Simulation summary

- Lu13Ni6In (R-3m): r2SCAN energy above hull (E_hull) 9 meV/atom, cohesive energy 4.69 eV atom⁻¹, D(EF) 0.93 per eV per atom, bare Sommerfeld coefficient 44.0 mJ/(mol K²), ρ 10.35 g/cm^3
- Zr3CoIr2ZnAl2 (Amm2): r2SCAN energy above hull (E_hull) 63 meV/atom, cohesive energy 5.72 eV atom⁻¹, D(EF) 0.57 per eV per atom, bare Sommerfeld coefficient 12.15 mJ/(mol K²), ρ 9.26 g/cm^3, formation energy per atom including spin-orbit coupling -0.748 eV atom⁻¹
- YPt2In (Amm2): r2SCAN energy above hull (E_hull) 52 meV/atom, cohesive energy 5.49 eV atom⁻¹, D(EF) 0.31 per eV per atom, bare Sommerfeld coefficient 2.92 mJ/(mol K²), ρ 12.05 g/cm^3, formation energy per atom including spin-orbit coupling -0.980 eV atom⁻¹
- Pu2AsO2 (P-3m1): r2SCAN energy above hull (E_hull) 5 meV/atom, cohesive energy 5.72 eV atom⁻¹, D(EF) 0.84 per eV per atom, bare Sommerfeld coefficient 9.95 mJ/(mol K²), ρ 10.9 g/cm^3, formation energy per atom including spin-orbit coupling -2.715 eV atom⁻¹
- Y9Mg5Rh4 (P4/mmm): r2SCAN energy above hull (E_hull) 0.0 meV/atom, cohesive energy 4.23 eV atom⁻¹, D(EF) 0.62 per eV per atom, bare Sommerfeld coefficient 26.3 mJ/(mol K²), ρ 4.98 g/cm^3
- Sc6TeSe5 (C2/m): r2SCAN energy above hull (E_hull) 56 meV/atom, cohesive energy 4.96 eV atom⁻¹, D(EF) 0.57 per eV per atom, bare Sommerfeld coefficient 16.1 mJ/(mol K²), ρ 5.16 g/cm^3, formation energy per atom including spin-orbit coupling -1.702 eV atom⁻¹
- CaNiCu (Imma): r2SCAN energy above hull (E_hull) 7 meV/atom, cohesive energy 3.65 eV atom⁻¹, D(EF) 0.33 per eV per atom, bare Sommerfeld coefficient 2.34 mJ/(mol K²), ρ 5.67 g/cm^3
- Zr6Pd5Pt (P-1): r2SCAN energy above hull (E_hull) 77 meV/atom, cohesive energy 5.72 eV atom⁻¹, D(EF) 0.75 per eV per atom, bare Sommerfeld coefficient 21.4 mJ/(mol K²), ρ 9.47 g/cm^3, formation energy per atom including spin-orbit coupling -0.688 eV atom⁻¹
- Hf3Ir2Zn3 (P-62m): r2SCAN energy above hull (E_hull) 111 meV/atom, cohesive energy 5.30 eV atom⁻¹, D(EF) 0.49 per eV per atom, bare Sommerfeld coefficient 9.12 mJ/(mol K²), ρ 13.02 g/cm^3, formation energy per atom including spin-orbit coupling -0.579 eV atom⁻¹
- Rb4RhAsCl12 (P4/mmm): r2SCAN+rVV10 energy above hull (E_hull) 0.0 meV/atom, cohesive energy 3.09 eV atom⁻¹, D(EF) 0.27 per eV per atom, bare Sommerfeld coefficient 11.7 mJ/(mol K²), ρ 3.35 g/cm^3
- Zr5GeSb2 (I4/mcm): r2SCAN energy above hull (E_hull) 1 meV/atom, cohesive energy 5.52 eV atom⁻¹, D(EF) 0.58 per eV per atom, bare Sommerfeld coefficient 11.04 mJ/(mol K²), ρ 7.55 g/cm^3, formation energy per atom including spin-orbit coupling -0.843 eV atom⁻¹
- KRa4F10 (I4/m): r2SCAN energy above hull (E_hull) 52 meV/atom, cohesive energy 4.65 eV atom⁻¹, D(EF) 1.12 per eV per atom, bare Sommerfeld coefficient 39.6 mJ/(mol K²), ρ 5.86 g/cm^3, formation energy per atom including spin-orbit coupling -3.624 eV atom⁻¹